When Ta2Ni4Al3Ga3 in I4/mmm, tetragonal is calculated with MACE-MPA-0 (machine-learned potential), the formation enthalpy is -0.42 eV/atom.
When Hf2Mn3Co in R-3m, rhombohedral is calculated with DFT-r2SCAN, the formation enthalpy is -0.21 eV/atom.
We ran DFT-r2SCAN on TlSc(SeO4)2 in C2/m, monoclinic and found that its formation enthalpy is -1.46 eV/atom.
When MgCd3O4 in Pm-3m, cubic is calculated with DFT-HSE06, the formation enthalpy is -1.38 eV/atom.